| Compound | Space group | experiment | Method | Remark | Result |
|---|---|---|---|---|---|
| W5Si3-type pentavanadium trisilicide | - | V5Si3 (I4/mcm): Debye temperature = 345 K (film, Bloch-Grüneisen fit with parallel resistor, resistivity fit) | r²SCAN | - | maximum phonon wavenumber 558 cm⁻¹; mean phonon frequency 286 cm⁻¹; Debye temperature θ_D from the average phonon frequency 548 K; widest gap in the phonon density of states 0 cm⁻¹; zero-point vibrational energy (ZPVE) 53.1 meV atom⁻¹; specific heat c_v at 298 K 0.498 J/g·K |
| manganese(III) arsenate | P2_1/c, no. 14 | - | r2SCAN+U | - | maximum phonon wavenumber 939 cm⁻¹; maximum ω_LO(Γ) 939 cm⁻¹; mean phonon frequency 415 cm⁻¹; Debye temperature θ_D from the average phonon frequency 795 K; widest gap in the phonon density of states 132 cm⁻¹; zero-point vibrational energy (ZPVE) 77.1 meV atom⁻¹ |
| ZrVSi | P4/nmm, no. 129 | - | r²SCAN | - | maximum phonon wavenumber 388 cm⁻¹; mean phonon frequency 253 cm⁻¹; Debye temperature θ_D from the average phonon frequency 486 K; widest gap in the phonon density of states 0 cm⁻¹; zero-point vibrational energy (ZPVE) 47.1 meV atom⁻¹; specific heat c_v at 298 K 0.384 J/g·K |
| YAlGeO5 | Pbam, no. 55 | - | r²SCAN | - | maximum phonon wavenumber 885 cm⁻¹; mean phonon frequency 426 cm⁻¹; Debye temperature θ_D from the average phonon frequency 817 K; widest gap in the phonon density of states 0 cm⁻¹; zero-point vibrational energy (ZPVE) 79.2 meV atom⁻¹; specific heat c_v at 298 K 0.521 J/g·K |
| Ca2GaAlO5 | Ima2, no. 46 | - | r²SCAN | - | maximum phonon wavenumber 780 cm⁻¹; mean phonon frequency 371 cm⁻¹; Debye temperature θ_D from the average phonon frequency 711 K; widest gap in the phonon density of states 9 cm⁻¹; zero-point vibrational energy (ZPVE) 68.9 meV atom⁻¹; specific heat c_v at 298 K 0.660 J/g·K |
| Bi4V2O11 | P-1, no. 2 | - | r²SCAN | - | maximum phonon wavenumber 953 cm⁻¹; maximum ω_LO(Γ) 953 cm⁻¹; mean phonon frequency 313 cm⁻¹; Debye temperature θ_D from the average phonon frequency 600 K; widest gap in the phonon density of states 196 cm⁻¹; zero-point vibrational energy (ZPVE) 58.2 meV atom⁻¹ |
| CeMn(AsO4)2 | I-4m2, no. 119 | - | r2SCAN+U | - | maximum phonon wavenumber 920 cm⁻¹; mean phonon frequency 367 cm⁻¹; Debye temperature θ_D from the average phonon frequency 704 K; widest gap in the phonon density of states 255 cm⁻¹; zero-point vibrational energy (ZPVE) 68.3 meV atom⁻¹; specific heat c_v at 298 K 0.477 J/g·K |
| PdCuAsO | P4/nmm, no. 129 | - | r²SCAN | - | maximum phonon wavenumber 525 cm⁻¹; mean phonon frequency 206 cm⁻¹; Debye temperature θ_D from the average phonon frequency 396 K; widest gap in the phonon density of states 0 cm⁻¹; zero-point vibrational energy (ZPVE) 38.4 meV atom⁻¹; specific heat c_v at 298 K 0.345 J/g·K |
| Ca3Mg2Cu2Sb4 | P-3m1, no. 164 | - | r2SCAN+rVV10 | - | maximum phonon wavenumber 300 cm⁻¹; mean phonon frequency 147 cm⁻¹; Debye temperature θ_D from the average phonon frequency 282 K; widest gap in the phonon density of states 0 cm⁻¹; zero-point vibrational energy (ZPVE) 27.3 meV atom⁻¹; specific heat c_v at 298 K 0.334 J/g·K |
| Hg3Se2S | Cc, no. 9 | - | r2SCAN+rVV10 | may be too low, without LO-TO splitting | maximum phonon wavenumber 267 cm⁻¹ |
| NaCHN4·H2O | Pmma | - | r2SCAN+rVV10 | - | maximum phonon wavenumber 3452 cm⁻¹; maximum ω_LO(Γ) 3451 cm⁻¹ |
| In3GaO6 | Ia-3, no. 206 | - | r²SCAN | - | maximum phonon wavenumber 646 cm⁻¹; mean phonon frequency 338 cm⁻¹; Debye temperature θ_D from the average phonon frequency 648 K; widest gap in the phonon density of states 0 cm⁻¹; zero-point vibrational energy (ZPVE) 62.8 meV atom⁻¹; specific heat c_v at 298 K 0.384 J/g·K |
| Ca3AlP3 | Cmce, no. 64 | - | r²SCAN | - | maximum phonon wavenumber 447 cm⁻¹; maximum ω_LO(Γ) 447 cm⁻¹; mean phonon frequency 216 cm⁻¹; Debye temperature θ_D from the average phonon frequency 415 K; widest gap in the phonon density of states 33 cm⁻¹; zero-point vibrational energy (ZPVE) 40.2 meV atom⁻¹ |
| ThGeO4 | I41/a | - | r²SCAN | - | maximum phonon wavenumber 803 cm⁻¹; maximum ω_LO(Γ) 803 cm⁻¹; mean phonon frequency 363 cm⁻¹; Debye temperature θ_D from the average phonon frequency 695 K; widest gap in the phonon density of states 101 cm⁻¹; zero-point vibrational energy (ZPVE) 67.4 meV atom⁻¹ |
| Na3AgO2 | Ibam | - | r²SCAN | - | maximum phonon wavenumber 548 cm⁻¹; maximum ω_LO(Γ) 548 cm⁻¹; mean phonon frequency 235 cm⁻¹; Debye temperature θ_D from the average phonon frequency 452 K; widest gap in the phonon density of states 30 cm⁻¹; zero-point vibrational energy (ZPVE) 43.8 meV atom⁻¹ |
| Cd2ZnSe3 | Imm2, no. 44 | - | r2SCAN+rVV10 | - | maximum phonon wavenumber 233 cm⁻¹; maximum ω_LO(Γ) 233 cm⁻¹; mean phonon frequency 134 cm⁻¹; Debye temperature θ_D from the average phonon frequency 257 K; widest gap in the phonon density of states 8 cm⁻¹; zero-point vibrational energy (ZPVE) 24.9 meV atom⁻¹ |